Simulation summary

SrCu2O3 (Cmmm) by r2SCAN => vibrational Helmholtz free energy at 50 K 53 meV atom⁻¹, vibrational Helmholtz free energy at 100 K 51 meV atom⁻¹, vibrational Helmholtz free energy at 200 K 40 meV atom⁻¹, vibrational Helmholtz free energy at 298 K 19 meV atom⁻¹, vibrational Helmholtz free energy at 600 K -81 meV atom⁻¹, vibrational Helmholtz free energy at 1000 K -272 meV atom⁻¹
SrCoP2O7 (P21/c), at 600 K by r2SCAN+U => cutoff frequency for 50% of the phonon heat transport 57 cm⁻¹, cutoff frequency for 90% of the phonon heat transport 160 cm⁻¹
trigonal Nb₃CrAl₂C₂ (P3m1) by WC => density of states N(E) averaged over approximately EF ± 0.2 eV 0.443 states/eV per atom
AgCu2SnF8 (C2/m) by r2SCAN => total DOS at the Fermi energy calculated with SOC 0.51 per eV per atom
HfCrZn4 (F-43m) by r2SCAN => PDOS(EF) of hafnium 5d orbitals per eV per atom of Hf 1.63, PDOS(EF) of chromium 3d orbitals per eV per atom of Cr 1.27, PDOS(EF) of zinc 3d orbitals per eV per atom of Zn 0.015
cubic Eu₄Re₆O₁₉ (I23) by r2SCAN => total DOS at the Fermi energy calculated with SOC 0.79 per eV per atom
orthorhombic Fe₆Mg₂SnPb₃ (Imm2), P = 9 GPa by PBEsol => magnetic moment 0.9 μB per atom
orthorhombic YAuOS (Cmme), (001) in-plane biaxial strain of -1% by r2SCAN => calculated minimum vertical band gap 0.742 eV
hexagonal bromide of Millon's base (P6₃/mmc) by r2SCAN + spin-orbit coupling => r2SCAN Eg w/ SOC 1.32 eV
orthorhombic Al₂(B₃O₇)(OH) (Pnma) by r2SCAN => electron density-of-states effective mass 0.62 m_e, conduction band effective density of states Nc at room temperature 1.2e+19 cm⁻³, energy difference between the first and second conduction bands 0.95 eV, hole effective mass mh* 16 m_e, DOS effective mass m*_DOS (holes) 17 m_e, Nv at room temperature 1.8e+21 cm⁻³
Co6N (P-31m), spins ferromagnetic by vdW-DF-C09 (remark: doubtful: it includes the strain energy of another functional's geometry) => heat of formation 0.0 eV per atom
monoclinic gold(III) phosphate (C2/c) by r2SCAN+D3(BJ)-ATM => mean electronic dielectric constant ε∞ 3.926, direction-averaged n(0) 1.982
tetragonal YInWO₆ (P4₂nm), mobile electrons by HSE06 + spin-orbit coupling => thermoelectric power at 600 K and a carrier density of 1e+18 cm⁻³ -728 μV K⁻¹, thermoelectric power at 600 K and a carrier density of 1e+19 cm⁻³ -530 μV K⁻¹, thermoelectric power at 600 K and a carrier density of 1e+20 cm⁻³ -332 μV K⁻¹, thermoelectric power at 600 K and a carrier density of 1e+21 cm⁻³ -139 μV K⁻¹
Fe(110) on TiO2(101) (anatase structure) by r2SCAN+rVV10 (remark: this method failed a lab check: a work of adhesion's change between two substrates) => work of separation 1.70 J/m^2, W_adh (upper limit 2 × metal surface energy) 1.70 J/m^2, Young–Dupré contact angle 114 deg
orthorhombic Hf₃Mn₂In (Cmmm), lattice fixed to that of Hf₃Ti₂In by r2SCAN+rVV10 => calculated energy gap 0.0 eV
orthorhombic ZnSiN₂ (010) on top of trigonal AlPO₄ (10-10) by r2SCAN+rVV10 => shortest interatomic distance across the interface 1.77 angstrom
trigonal Pb₃Ga₃SbSi₂O₁₄ (P321) by r2SCAN => CBM effective mass 0.53 m_e
AgV2(PO4)(P2O7) (C2/c) by r2SCAN+U => energy above hull (E_hull) 7 meV atom⁻¹, density 4.01 g/cc
wurtzite CdS (P63mc), neutral Cd vacancy, Cd-rich by r2SCAN+rVV10 => total moment difference (final − initial) 0.0 μB
monoclinic Mg₂Ag₂Au₃ (C2/m) by r2SCAN => volume-normalized absorption cross section of a small nanosphere in water (400–700 nm) 25 μm²/μm³, volume-normalized absorption cross section of a small nanosphere in water (700–1350 nm) 1.7 μm²/μm³
triclinic Ti₃O₅(SeO₃) (P1), p-type transport by r2SCAN + spin-orbit coupling => thermoelectric power at 900 K and a carrier density of 1e+18 cm⁻³ 794 μV K⁻¹, thermoelectric power at 900 K and a carrier density of 1e+19 cm⁻³ 596 μV K⁻¹, thermoelectric power at 900 K and a carrier density of 1e+20 cm⁻³ 397 μV K⁻¹, thermoelectric power at 900 K and a carrier density of 1e+21 cm⁻³ 198 μV K⁻¹
monoclinic Zr₂CrWN₄ (C2/m) by r2SCAN => heat of formation -1.2 eV per atom
Pb3HgSe2Te2 (R-3m) by SevenNet-0 (machine-learned potential) (remark: without LO-TO splitting) => maximum zone-center phonon frequency (no LO-TO splitting) 128 cm⁻¹
In2Ga2Se5Te (Cm), sheet, 2 layers by rVV10 => cleaving energy 0.3 J/m^2